Task: estimate the Boltzmann equation in the hybrid HSE06 result for CuInSeS [I212121] (temperature: 300).
Answer: mean lattice thermal conductivity at 300 K by the Boltzmann equation in HSE06 5.71 W/(m K), lattice thermal conductivity in its worst direction at 300 K by the Boltzmann equation in HSE06 5.52 W/(m K), ratio of the best direction's lattice thermal conductivity to the worst's at 300 K by the Boltzmann equation in HSE06 1.07, mean width of the phonons, as a share of their frequency, at 300 K by the Boltzmann equation in HSE06 2.87 % and share of the lattice thermal conductivity that is tunnelling between modes at 300 K by the Boltzmann equation in HSE06 1.87 %